Calculated properties

formula & space group & case & theory & remark & result \\
\hline
AuAsSe & Cm & on the lattice of AuAsTe & rVV10 & - & lowest zone-center optical phonon frequency (negative if imaginary) 60.68 cm-1 \\
BaLuB2O6 & R-3 & - & r2SCAN & - & lowest zone-center optical phonon frequency (negative if imaginary) 47.13 cm-1 \\
NbNi3 & Pmmn & -1% uniaxial strain along [010] & PET-OMAD-S (machine-learned potential) & - & lowest zone-center optical phonon frequency (negative if imaginary) 141.8 cm-1 \\
magnesiocoulsonite (MgV2O4) & - & -1.6% uniaxial strain along [001] & r2SCAN & not the ground state; doubtful: the result may have an error that comes from the set-up or the analysis & lowest zone-center optical phonon frequency (negative if imaginary) -1403 cm-1 \\
PbMgC2O6 & R-3 & on the lattice of BaMgC2O6 & HSE06 & - & lowest zone-center optical phonon frequency (negative if imaginary) 70.18 cm-1 \\
Fr2Tl3InCl6 & Amm2 & - & r2SCAN & - & lowest zone-center optical phonon frequency (negative if imaginary) -84.35 cm-1; relative permittivity εr (electronic contribution, averaged over directions) 3.341; directionally averaged long-wavelength refractive index 1.828 \\
alpha-CO & P213 & at 0.5 GPa & rVV10 & doubtful: two programs disagree under rVV10 & lowest zone-center optical phonon frequency (negative if imaginary) 33.13 cm-1 \\
GaAl2AsN2 & P3m1 & - & PET-OMat-S (machine-learned potential) & - & lowest zone-center optical phonon frequency (negative if imaginary) -30.77 cm-1 \\